Computed values

Task: estimate the DFT-r2SCAN result for AlZn4Pt3Sr2 in P-4m2, No. 115.
Answer: 400–700 nm absorption cross section per volume of a sphere in water in the small-particle limit 22 μm²/μm³ and 700–1350 nm absorption cross section per volume of a sphere in water in the small-particle limit 5.4 μm²/μm³

Task: estimate the r2SCAN+rVV10 result for SnY5Te4 in I4/m, No. 87.
Answer: 400–700 nm absorption cross section per volume of a sphere in water in the small-particle limit 17 μm²/μm³ and 700–1350 nm absorption cross section per volume of a sphere in water in the small-particle limit 18 μm²/μm³